First-principles data

With r²SCAN+SOC, we obtain for electrons in Mg2Te3O8 (C2/c) a S (600 K, doping 1e+18 cm⁻³) of -734 μV K⁻¹, a S (600 K, doping 1e+19 cm⁻³) of -536 μV K⁻¹, a S (600 K, doping 1e+20 cm⁻³) of -340 μV K⁻¹ and a S (600 K, doping 1e+21 cm⁻³) of -151 μV K⁻¹.

With r²SCAN+SOC, we obtain for mobile electrons in ZrPbO3 (P21/c) a S (600 K, doping 1e+18 cm⁻³) of -711 μV K⁻¹, a S (600 K, doping 1e+19 cm⁻³) of -513 μV K⁻¹, a S (600 K, doping 1e+20 cm⁻³) of -316 μV K⁻¹ and a S (600 K, doping 1e+21 cm⁻³) of -131 μV K⁻¹.

Calculations on mobile electrons in K2NiF4-type ZrSr2O4 with r²SCAN+SOC yield a S (600 K, doping 1e+18 cm⁻³) of -587 μV K⁻¹, a S (600 K, doping 1e+19 cm⁻³) of -388 μV K⁻¹, a S (600 K, doping 1e+20 cm⁻³) of -192 μV K⁻¹ and a S (600 K, doping 1e+21 cm⁻³) of -37 μV K⁻¹.

With r²SCAN+SOC, we obtain for valence-band holes in Na2S5 (Pnma) a S (600 K, doping 1e+18 cm⁻³) of 721 μV K⁻¹, a S (600 K, doping 1e+19 cm⁻³) of 523 μV K⁻¹, a S (600 K, doping 1e+20 cm⁻³) of 326 μV K⁻¹ and a S (600 K, doping 1e+21 cm⁻³) of 138 μV K⁻¹.

Calculations on valence-band holes in cubic ZrP2O7 (Pa-3) with HSE06+SOC (remark: The holes are so heavy that they may hop rather than move in bands, which the calculation assumes) yield a S (600 K, doping 1e+18 cm⁻³) of 817 μV K⁻¹, a S (600 K, doping 1e+19 cm⁻³) of 619 μV K⁻¹, a S (600 K, doping 1e+20 cm⁻³) of 420 μV K⁻¹ and a S (600 K, doping 1e+21 cm⁻³) of 220 μV K⁻¹.

With HSE06+SOC, we obtain for mobile electrons in trirutile Ta2ZnO6 a S (600 K, doping 1e+18 cm⁻³) of -746 μV K⁻¹, a S (600 K, doping 1e+19 cm⁻³) of -547 μV K⁻¹, a S (600 K, doping 1e+20 cm⁻³) of -349 μV K⁻¹ and a S (600 K, doping 1e+21 cm⁻³) of -156 μV K⁻¹.

With HSE06+SOC, we obtain for valence-band holes in chalcopyrite InLiSe2 (I-42d) a S (600 K, doping 1e+18 cm⁻³) of 636 μV K⁻¹, a S (600 K, doping 1e+19 cm⁻³) of 439 μV K⁻¹, a S (600 K, doping 1e+20 cm⁻³) of 250 μV K⁻¹ and a S (600 K, doping 1e+21 cm⁻³) of 100 μV K⁻¹.

Calculations on electrons in SrBiO3 (R-3c) with HSE06+SOC yield a S (600 K, doping 1e+18 cm⁻³) of 7 μV K⁻¹, a S (600 K, doping 1e+19 cm⁻³) of 7 μV K⁻¹, a S (600 K, doping 1e+20 cm⁻³) of 7 μV K⁻¹ and a S (600 K, doping 1e+21 cm⁻³) of 3 μV K⁻¹.

With r²SCAN+SOC, we obtain for electrons in AgAuAl2O4 (P-6m2) (remark: The undoped crystal's own electrons and holes change the coefficient by 10 μV/K or more up to 10¹⁸ per cm³ at 600 K and up to 10¹⁹ at 900 K, and the second set's often at heavier doping and lower temperature too. Those values hang on the gap, and on giving electrons and holes the same relaxation time. r2SCAN usually makes a gap too narrow. HSE06 gives these bands a gap of 1.36 eV) a S (600 K, doping 1e+18 cm⁻³) of -465 μV K⁻¹, a S (600 K, doping 1e+19 cm⁻³) of -351 μV K⁻¹ and a S (600 K, doping 1e+20 cm⁻³) of -168 μV K⁻¹.

Calculations on valence-band holes in SnCu2BaS4 (C2) with r²SCAN+SOC (remark: The undoped crystal's own electrons and holes change the coefficient by 10 μV/K or more up to 10¹⁸ per cm³ at 900 K, and the second set's often at heavier doping and lower temperature too. Those values hang on the gap, and on giving electrons and holes the same relaxation time. r2SCAN usually makes a gap too narrow. HSE06 gives these bands a gap of 2.13 eV) yield a S (600 K, doping 1e+18 cm⁻³) of 750 μV K⁻¹, a S (600 K, doping 1e+19 cm⁻³) of 551 μV K⁻¹, a S (600 K, doping 1e+20 cm⁻³) of 354 μV K⁻¹ and a S (600 K, doping 1e+21 cm⁻³) of 164 μV K⁻¹.

With HSE06+SOC, we obtain for holes in RhAsO4 (I41md) a S (600 K, doping 1e+18 cm⁻³) of 794 μV K⁻¹, a S (600 K, doping 1e+19 cm⁻³) of 596 μV K⁻¹, a S (600 K, doping 1e+20 cm⁻³) of 398 μV K⁻¹ and a S (600 K, doping 1e+21 cm⁻³) of 207 μV K⁻¹.

Calculations on mobile electrons in CdLuCsTe3 (Cmcm) with r²SCAN+SOC yield a S (600 K, doping 1e+18 cm⁻³) of -572 μV K⁻¹, a S (600 K, doping 1e+19 cm⁻³) of -374 μV K⁻¹, a S (600 K, doping 1e+20 cm⁻³) of -184 μV K⁻¹ and a S (600 K, doping 1e+21 cm⁻³) of -56 μV K⁻¹.

Calculations on holes in Bi3InTa4O16 (P1) with HSE06+SOC yield a S (600 K, doping 1e+18 cm⁻³) of 709 μV K⁻¹, a S (600 K, doping 1e+19 cm⁻³) of 511 μV K⁻¹, a S (600 K, doping 1e+20 cm⁻³) of 312 μV K⁻¹ and a S (600 K, doping 1e+21 cm⁻³) of 112 μV K⁻¹.

With r²SCAN+SOC, we obtain for electrons in Bi2ZnO4 (C2/m) a S (600 K, doping 1e+18 cm⁻³) of -558 μV K⁻¹, a S (600 K, doping 1e+19 cm⁻³) of -361 μV K⁻¹, a S (600 K, doping 1e+20 cm⁻³) of -177 μV K⁻¹ and a S (600 K, doping 1e+21 cm⁻³) of -56 μV K⁻¹.

Calculations on holes in Ba3Nb2O2(PO4)4 (P-1) with r²SCAN+SOC yield a S (600 K, doping 1e+18 cm⁻³) of 713 μV K⁻¹, a S (600 K, doping 1e+19 cm⁻³) of 515 μV K⁻¹, a S (600 K, doping 1e+20 cm⁻³) of 317 μV K⁻¹ and a S (600 K, doping 1e+21 cm⁻³) of 123 μV K⁻¹.

With r²SCAN+SOC, we obtain for mobile electrons in AuLaBaSeS2 (Cmcm) a S (600 K, doping 1e+18 cm⁻³) of -639 μV K⁻¹, a S (600 K, doping 1e+19 cm⁻³) of -441 μV K⁻¹, a S (600 K, doping 1e+20 cm⁻³) of -248 μV K⁻¹ and a S (600 K, doping 1e+21 cm⁻³) of -82 μV K⁻¹.

With HSE06+SOC, we obtain for valence-band holes in CuC4ONH7Cl (C2/m) (remark: The holes are so heavy that they may hop rather than move in bands, which the calculation assumes) a S (600 K, doping 1e+18 cm⁻³) of 775 μV K⁻¹, a S (600 K, doping 1e+19 cm⁻³) of 576 μV K⁻¹, a S (600 K, doping 1e+20 cm⁻³) of 377 μV K⁻¹ and a S (600 K, doping 1e+21 cm⁻³) of 170 μV K⁻¹.

With r²SCAN+SOC, we obtain for valence-band holes in NbLi3O4 (P2/c) a S (600 K, doping 1e+18 cm⁻³) of 809 μV K⁻¹, a S (600 K, doping 1e+19 cm⁻³) of 610 μV K⁻¹, a S (600 K, doping 1e+20 cm⁻³) of 413 μV K⁻¹ and a S (600 K, doping 1e+21 cm⁻³) of 220 μV K⁻¹.

Calculations on mobile electrons in IrSiTe (P21/c) with HSE06+SOC yield a S (600 K, doping 1e+18 cm⁻³) of -733 μV K⁻¹, a S (600 K, doping 1e+19 cm⁻³) of -535 μV K⁻¹, a S (600 K, doping 1e+20 cm⁻³) of -339 μV K⁻¹ and a S (600 K, doping 1e+21 cm⁻³) of -157 μV K⁻¹.

With r²SCAN+SOC, we obtain for mobile electrons in AlCd2AgSe4 (I-42m) a S (600 K, doping 1e+18 cm⁻³) of -331 μV K⁻¹, a S (600 K, doping 1e+19 cm⁻³) of -152 μV K⁻¹ and a S (600 K, doping 1e+20 cm⁻³) of -47 μV K⁻¹.

With r²SCAN+SOC, we obtain for holes in ZrTe5 (Cm) (remark: The undoped crystal's own electrons and holes change the coefficient by 10 μV/K or more up to 10¹⁸ per cm³ at 300 K, up to 10¹⁹ at 600 K and up to 10²⁰ at 900 K, and the second set's often at heavier doping and lower temperature too. Those values hang on the gap, and on giving electrons and holes the same relaxation time. r2SCAN usually makes a gap too narrow. HSE06 gives these bands a gap of 0.29 eV) a S (600 K, doping 1e+18 cm⁻³) of 46 μV K⁻¹, a S (600 K, doping 1e+19 cm⁻³) of 211 μV K⁻¹, a S (600 K, doping 1e+20 cm⁻³) of 156 μV K⁻¹ and a S (600 K, doping 1e+21 cm⁻³) of 48 μV K⁻¹.

With HSE06+SOC, we obtain for mobile electrons in SnF4 (I4/mmm) a S (600 K, doping 1e+18 cm⁻³) of -510 μV K⁻¹, a S (600 K, doping 1e+19 cm⁻³) of -314 μV K⁻¹ and a S (600 K, doping 1e+20 cm⁻³) of -136 μV K⁻¹.

Calculations on mobile electrons in C6H18O8P2Zn (C2/c) with r²SCAN+SOC yield a S (600 K, doping 1e+18 cm⁻³) of -624 μV K⁻¹, a S (600 K, doping 1e+19 cm⁻³) of -426 μV K⁻¹, a S (600 K, doping 1e+20 cm⁻³) of -229 μV K⁻¹ and a S (600 K, doping 1e+21 cm⁻³) of -48 μV K⁻¹.

Calculations on mobile electrons in orthorhombic NiLi2O2 with HSE06+SOC yield a S (600 K, doping 1e+18 cm⁻³) of -734 μV K⁻¹, a S (600 K, doping 1e+19 cm⁻³) of -536 μV K⁻¹, a S (600 K, doping 1e+20 cm⁻³) of -339 μV K⁻¹ and a S (600 K, doping 1e+21 cm⁻³) of -160 μV K⁻¹.